V3Cr2Ga (P4/mmm), (100) surface, ending in Cr2Ga over 3 V by r2SCAN => work function 3.8 eV
Y2Ni4AlGe3 (P-4m2) by r2SCAN => interband ε2 (3 eV) 9.7, interband ε2 (5 eV) 8.2
Cu$_4$NiZr (F$\bar{4}$3m) by PBEsol (remark: doubtful: two programs disagree under PBEsol) => Drude plasma energy (mean over directions) 2.616 eV
Rh$_2$Ta (Pnma) by r2SCAN (remark: without LO-TO splitting) => highest zone-center phonon frequency 234 cm-1
RhPoBr (C2/m) by r²SCAN+rVV10 => electron mass within layers 0.36 m_e, electron density of states mass 1.0 m_e, effective density of conduction states at 300 K 2.6e+19 per cm³, distance to the next conduction band 0.37 eV, hole mass 0.99 m_e, hole mass within layers 1.4 m_e
NpAgRbCl$_6$ (P$\bar{3}$1c) by r²SCAN+rVV10 => effective density of valence states at 300 K 4.4e+20 per cm³, distance to the next valence band of its spin 0.00 eV, distance to the valence top of the other spin 0.21 eV
C$_{19}$H$_{16}$F$_4$O (P$\bar{1}$) by r²SCAN+rVV10 shifted to the HSE06 gap => refractive index at long wavelengths 1.80, electronic permittivity 3.26, refractive index at 589 nm 1.90, birefringence at long wavelengths 0.633, birefringence at 589 nm 0.820, onset of direct absorption at 1 per μm 3.57 eV
LaCoRuGa2 (I-4m2) by r2SCAN => width of hyperbolic range 0.00 eV, mean interband ε2 from 800 to 2500 nm 42
MoUSi (Pnma), (112) facet by r2SCAN => surface energy 1.9 J/m2
BeAlSiO4(OH) (P21/c) by optB86b-vdW => bulk modulus 147 GPa; vs lab value: bulk modulus 159 GPa (euclase, single crystal, isothermal, pressure derivative assumed 4, static compression)
Zn$_2$MgBeS$_4$ (P$\bar{4}$2m) by r²SCAN+D4 => mean electron effective mass 0.27 m_e
EuInGe2O7 (C2) by r2SCAN => site moments (Eu) 5.93 μB
Dy2NiAs2 (No. 194) by r2SCAN => volume 20 Å³/atom
Au deposited on GaAs(110) by r2SCAN => interface energy 0.66 J/m²
Ta4GeSi (P4/mcc) by r2SCAN => quadrupole coupling size (Ge) 57.1 MHz, highest NQR line (Ge) 9.52 MHz, field gradient Vzz (Si) 4.25 ×10²¹ V/m², field gradient's asymmetry (Si) 0.00
Pd$_2$Y$_2$La$_3$ (C2/m) by r2SCAN => elastic constant (C46) 0.3 GPa
IrRhLa$_4$Te$_2$ (P2/m) by r²SCAN+rVV10 => states at the Fermi level 0.66 per eV per atom
alpha-Sr2V2O7 (P-1), electrons by r²SCAN+SOC (remark: The electrons are so heavy that they may hop rather than move in bands, which the calculation assumes) => highest power factor over relaxation time (300 K) 3.6 ×10¹⁰ W/(m K² s), highest power factor over relaxation time (600 K) 3.7 ×10¹⁰ W/(m K² s)
Pnma GdScO3(100) on Pm-3m SrTiO3(110) by r²SCAN+rVV10 with HSE06 band edges (remark: 4f levels left out) => valence offset (film less substrate) -0.21 eV, conduction offset (film less substrate) 2.74 eV
Ti$_4$CrN$_5$ (I4/mmm) by r2SCAN => nearest neighbours (Cr–N) 2.07 Å, nearest neighbours (Ti–N) 2.07 Å
Mo$_2$La$_2$Ge$_2$C (C2/m) by r2SCAN => unscreened plasma energy of free electrons 2.29 eV, least unscreened plasma energy over polarisations 2.15 eV, lowest plasmon 15.50 eV, sunlight absorbed by an opaque piece 50 %, daylight through a 10 nm film 24 %, width of hyperbolic range 0.00 eV
zircon-type ScVO4 (I41/amd), interstitial V by DD-RSH-CAM (remark: further charges may be stable) => zero phonon line (hole capture at charge +1) 2.85 eV, relaxation energy (hole capture at charge +1) 1.28 eV, mean phonon energy (hole capture at charge +1) 72 meV, classical barrier to nonradiative capture (hole capture at charge +1) 0.49 eV, emission peak if radiative (hole capture at charge +1) 1.58 eV, emission width at 300 K (hole capture at charge +1) 0.76 eV
Ga$_3$NiSr (I4mm), (100) facet, 10.7 Å thick film by HSE06 => work function 3.7 eV
KHg2F6 (C2/m) by r²SCAN+rVV10 => electrons per atom (filled shells, K 3p) 6.0, band centre from the Fermi level (filled shells, K 3p) -10.39 eV, electrons per atom (filled shells, Hg 5d) 9.7, band centre from the Fermi level (filled shells, Hg 5d) -5.12 eV, electrons per atom (filled shells, F 2p) 5.7, band centre from the Fermi level (filled shells, F 2p) -2.87 eV
BP(100) covered by Ar(100), coincidence cell 4 by r²SCAN+rVV10 => work of separation 0.131 J/m², shortest distance across 3.52 Å, interface dipole -0.0986 eV
Al$_3$P$_2$Sb (I$\bar{4}$m2), +1% [001] uniaxial strain by r2SCAN => mean transverse strain -0.317 %
Ti$_2$Zr (P6/mmm), O$_{\mathrm{i}}$ defect by r2SCAN => change of the cell's net moment with one O atom added 0.00 μB
Ra$_2$Te$_3$ (P$\bar{1}$) by HSE06 => calculated least direct gap 1.69 eV, calculated band gap with spin-orbit coupling 1.56 eV, calculated least direct gap with spin-orbit coupling 1.63 eV
layered antiperovskite Li$_7$O$_2$Br$_3$, neutral V$_{\mathrm{Br}}$ defect (12-fold site), relative to the pure elements, supercell of 24 atoms by LDA (remark: doubtful: it includes the strain energy of another functional's geometry) => formation energy 4.5 eV
NaGeNbO5 (P21/c) by r2SCAN => energy above hull 0.0 meV/atom, cohesive energy 5.60 eV/atom, density 4.33 g/cm³
Nb$_3$O$_2$Br$_2$F$_9$ (P$\bar{1}$) by rev-vdW-DF2 => calculated band gap of a free layer 1.32 eV
Zn2SnGeAs4 (I-4), holes by HSE06+SOC => highest power factor over relaxation time (300 K) 7.9 ×10¹⁰ W/(m K² s), highest power factor over relaxation time (600 K) 29 ×10¹⁰ W/(m K² s), highest power factor over relaxation time (900 K) 56 ×10¹⁰ W/(m K² s)